DFT results

Task: estimate the r2SCAN+rVV10 result for ZnBe2Te3 (Imm2).
Answer: total magnetic moment per atom 0.00 μB per atom

Q: What does r2SCAN+U give for LaUPu2O8 (Pmmm)?
A: The total magnetic moment per atom is 0.00 μB per atom.

Task: estimate the r²SCAN result for Fe3CoAs8 (P2/m).
Answer: total magnetic moment per atom 0.05 μB per atom

Q: What does r²SCAN give for MnAu7In2Sb2 (I4/mmm)?
A: The total magnetic moment per atom is 0.00 μB per atom.